DFT results

Formula & Space group & Functional & Result \\
\hline
Sr3PrRhO6 & R-3c, no. 167 & r²SCAN & unit-cell volume (hexagonal axes, Z = 6) 973.5 Å³ \\
LaCoPdP2 & P4/nmm, no. 129 & PET-OMat-S (machine-learned potential) & volume of the unit cell 163.4 Å³; number of formula units Z 2 \\
Na3CdOF3 & P4/mmm, no. 123 & r²SCAN & unit-cell volume 98.72 Å³; number of atoms in the cell 8 \\
AcMg2Al2 & I4/mmm, no. 139 & GGA-PBEsol & cell volume (Z = 2) 248.8 Å³; volume per atom 24.88 Å³ \\
HfCoCuSi2 & I-4m2, no. 119 & HSE & unit cell volume (10 atoms) 135.5 Å³ \\
hcp zinc metal & P63/mmc, no. 194 & GGA-PBEsol & volume of the conventional unit cell (2 atoms) 27.88 Å³; volume per atom 13.94 Å³ \\
ScMoN & P4/nmm, no. 129 & r²SCAN & volume of the conventional unit cell 78.84 Å³; number of formula units Z 2 \\
W2GePt3 & Cm & r²SCAN & unit cell volume (Z = 2) 182.7 Å³ \\
Cs2NaYBr6 & I4/m, no. 87 & r²SCAN+rVV10 & unit-cell volume 704.0 Å³; number of atoms in the cell 20 \\
calcium indium oxide & I4/mmm, no. 139 & SCAN & volume of the conventional unit cell 181.8 Å³; number of atoms in the cell 14 \\
Ti3Si & P42/n, no. 86 & GGA-PBEsol & conventional cell volume 506.9 Å³; number of atoms in the cell 32 \\
Rb3AgAu3 & Cmcm & r²SCAN+rVV10 & volume of the unit cell (Z = 4) 864.9 Å³ \\
BaPbF6 & R-3m & r²SCAN & volume of the conventional unit cell (hexagonal axes, 24 atoms) 380.4 Å³ \\
SnSi3 & Pmmn, no. 59 & r²SCAN+rVV10 & unit cell volume 186.0 Å³; number of formula units Z 2; volume per atom 23.25 Å³ \\
AgInBi2 & P-6m2 & MACE-MPA-0 (machine-learned potential) & volume of the unit cell 236.0 Å³; number of formula units Z 2 \\
Mg2Cd2SeTe3 & Pm, no. 6 & GGA-PBEsol & volume of the conventional unit cell 254.9 Å³; number of formula units Z 1 \\
TaRu8 & I4/mmm & PET-MAD-S 1.6 (machine-learned potential) & unit cell volume 253.0 Å³; number of formula units Z 2 \\
PdPtBi2 & P-3m1, no. 164 & r²SCAN & volume of the conventional unit cell 91.32 Å³; number of atoms in the cell 4 \\
MgVAsO6 & Cm, no. 8 & optB88-vdW & volume of the conventional unit cell (Z = 2) 205.6 Å³ \\
GdHBr2 & P63/mmc, no. 194 & HSE06+D3(BJ) & cell volume (8 atoms) 173.0 Å³ \\
KRhF4 & C2/c, no. 15 & r²SCAN & cell volume V (Z = 4) 339.8 Å³ \\
WIr2 & Cmcm, no. 63 & DFT-LDA & cell volume 172.0 Å³; number of formula units Z 4 \\
Zr3S2Se2Te2 & C2/m, no. 12 & r²SCAN+D3(BJ)-ATM & unit cell volume (18 atoms) 491.4 Å³ \\
SrCaSn4 & F-43m, no. 216 & r²SCAN & conventional cell volume (24 atoms) 708.7 Å³; volume per atom 29.53 Å³ \\
NaLiS & P63/mmc, no. 194 & GGA-PBEsol & unit cell volume 104.8 Å³; number of atoms in the cell 6 \\
bismuth orthotantalate & I41/amd, no. 141 & PET-OMAD-S (machine-learned potential) & conventional cell volume (24 atoms) 374.5 Å³; volume per atom 15.60 Å³ \\
Mg7ZrAu8 & Pm-3m, no. 221 & r²SCAN & cell volume (16 atoms) 287.0 Å³; volume per atom 17.94 Å³ \\
HfTiO2 & P-6, no. 174 & r²SCAN & volume of the conventional unit cell (12 atoms) 137.9 Å³ \\
Sr2PdZnSi6 & Cm, no. 8 & GGA-PBE & conventional cell volume (Z = 2) 382.4 Å³ \\
Al16Hf7SiO40 & Pmm2, no. 25 & r²SCAN0 & unit cell volume (Z = 1) 688.0 Å³ \\
NaYMgSe3 & R3m, no. 160 & r²SCAN+rVV10 & unit cell volume (hexagonal axes, Z = 3) 460.3 Å³; volume per atom 25.57 Å³ \\
C26H38Ge2N4 & P-1, no. 2 & r²SCAN+rVV10 & conventional cell volume (Z = 1) 633.5 Å³ \\